DFT results

compound & space group & case & experiment & functional & remark & result \\
\hline
NpPuS$_3$ & Pnma & - & - & r2SCAN meta-GGA & - & nearest-neighbour Pu–S distance 2.79 Å; nearest-neighbour Np–S distance 2.81 Å \\
K$_2$PuW$_3$O$_{12}$ & R$\bar{3}$m & - & - & r2SCAN meta-GGA & - & magnetic moment 0.00 μB/atom \\
ML MoSSe (S side down) in contact with Pt$_3$Sn(111) & - & - & - & r2SCAN+rVV10 & - & unrelaxed W$_{sep}$ 1.06 J m-2; interlayer distance 2.51 Å; contact work function 5.22 eV; sheet-induced vacuum level shift -0.835 eV \\
FeCo(110) (Pm$\bar{3}$m) grown on indium phosphate (112) (Cmcm) & - & - & - & r2SCAN+rVV10 & this method failed a lab check: work of separation & work per unit area to separate the interface into two free surfaces 1.66 J m-2 \\
Ti$_8$Co$_7$Ir & I4/mmm & - & - & HSE06 hybrid DFT & - & magnetic moment 0.44 μB/atom \\
Sc$_3$Pd$_{12}$Sb & P4/mmm & neutral antisite palladium on the scandium sublattice (site 2 of 2), 32-atom supercell, elemental reference states & - & PET-OMAD-S (machine-learned potential) & - & formation energy E$_f$ 3.32 eV \\
ScSbSe$_3$ & R3m & - & - & r2SCAN and r2SCAN+rVV10 & - & refractive index for light polarized perpendicular to the c axis 3.715; index of refraction for c-polarized light 2.985 \\
Hf$_2$BSb & P6$_3$/mmc & - & - & r2SCAN meta-GGA & - & optical absorption per unit volume of a small spherical particle in water between 400 and 700 nm 19 μm²/μm³; optical absorption per unit volume of a small spherical particle in water between 700 and 1350 nm 5.2 μm²/μm³ \\
RhSbS & P2$_1$3 & - & density = 7.79 g/cm³ (pyrite type, 298 K, ordered, X-ray density) & r2SCAN meta-GGA & - & shear modulus G 81.0 GPa; E 201 GPa; Poisson coefficient 0.24; volumetric mass density 7.63 g cm⁻³; bulk modulus B 131 GPa; A^U 0.20 \\
vanadia & Cmcm & - & V2O5 (Pmmn): refractive index = 2.42 & r2SCAN+rVV10 shifted to the HSE06 gap & - & index of refraction for a-polarized light (589 nm) 2.15; index of refraction for b-polarized light (589 nm) 2.19; refractive index for 589 nm light polarised parallel to the c-axis 2.22 \\
CsRb$_2$TiF$_7$ & P4/mbm & - & - & r2SCAN meta-GGA & - & Cs 5p PDOS per atom integrated over occupied states 5.9; occupied Cs 5p band centre relative to the VBM -5.72 eV; Rb 4p PDOS per atom integrated over occupied states 6.0; occupied Rb 4p band centre relative to the VBM -8.20 eV; Ti 3d PDOS per atom integrated over occupied states 1.8; occupied Ti 3d band centre relative to the VBM -4.42 eV \\
MgRuGa & I4mm & - & - & HISS & - & Debye temperature derived from elastic moduli 414.9 K \\
Cr$_3$GeN & P$\bar{4}$m2 & - & - & r2SCAN meta-GGA & - & germanium electric field gradient (V$_{zz}$) 2.48 ×10²¹ V/m²; asymmetry parameter of the electric field gradient at Ge 0.00; magnitude of C$_Q$(Ge) 11.8 MHz; highest Ge NQR frequency 1.96 MHz; nitrogen electric field gradient (V$_{zz}$) -0.51 ×10²¹ V/m²; asymmetry parameter of the electric field gradient at N 0.00 \\
19H-carborundum & - & - & SiC (2H): band gap = 3.33 eV (low temperature) & HSE06 hybrid DFT & - & theoretical band gap 2.87 eV \\
Ba$_4$Bi$_2$O & I4mm & negative charge carriers (e⁻) & - & r2SCAN + SOC & The undoped crystal's own electrons and holes change the coefficient by 10 μV/K or more up to 10¹⁸ per cm³ at 600 K and up to 10¹⁹ at 900 K, and the second set's often at heavier doping and lower temperature too. Those values hang on the gap, and on giving electrons and holes the same relaxation time. r2SCAN usually makes a gap too narrow. HSE06 gives these bands a gap of 0.49 eV & thermopower at 600 K for a doping level of 1e+18 cm⁻³ -309 uV/K; thermopower at 600 K for a doping level of 1e+19 cm⁻³ -230 uV/K; thermopower at 600 K for a doping level of 1e+20 cm⁻³ -103 uV/K; thermopower at 600 K for a doping level of 1e+21 cm⁻³ -68 uV/K \\
Ni$_3$PtO$_2$(BO$_3$)$_2$ & C2/m & calculated at 600 K & - & r2SCAN+U & - & phonon frequency below which 50% of the heat is carried for a grain size of 100 nm 109 cm-1; phonon frequency below which 90% of the heat is carried for a grain size of 100 nm 225 cm-1 \\
Hf$_2$ZrNbS$_8$ & P3m1 & bromine-for-sulfur substitution (site 1 of 8), 1/32 substitution & - & rVV10 & - & substitution energy E$_{sub}$ 0.31 eV \\
silver(I) phosphate & P$\bar{4}$3n & neutral oxygen vacancy & - & r2SCAN meta-GGA & - & M$_{tot}$(with vacancy) − M$_{tot}$(pristine) 0.00 μB \\
MnPd$_4$PtAs & P4/mmm & - & - & r2SCAN meta-GGA & - & density of states at the Fermi energy including spin-orbit interaction 0.28 per eV per atom \\
ScPd$_6$Ga$_2$(010) surface & C2/m & 9.0 Å slab & - & HSE06 hybrid DFT & - & density of states within about 0.2 eV of the Fermi energy 0.391 states/eV per atom \\
Hf$_2$AgZn$_3$ & Fmmm & - & - & r2SCAN meta-GGA & - & Im ε$_{inter}$ at ħω = 3 eV 11; Im ε$_{inter}$ at ħω = 5 eV 10 \\
YScPd$_2$ & Fm$\bar{3}$m & - & - & r2SCAN meta-GGA & doubtful: two programs disagree under PBEsol & λ$_{ep}$ 0.401 \\
PtCuAl & P$\bar{3}$m1 & - & - & EAM (force field) & - & lowest zone-center optical phonon frequency (negative if imaginary) 17.67 cm-1 \\
Sc$_3$CF$_3$ & R$\bar{3}$ & - & - & r2SCAN+rVV10 & - & 11 component of the elastic stiffness tensor in Voigt notation 212 GPa; 12 component of the elastic stiffness tensor in Voigt notation 76.7 GPa; 13 component of the elastic stiffness tensor in Voigt notation 75.9 GPa; 33 component of the elastic stiffness tensor in Voigt notation 58.1 GPa; 44 component of the elastic stiffness tensor in Voigt notation 68.1 GPa; 14 component of the elastic stiffness tensor in Voigt notation -2.8 GPa \\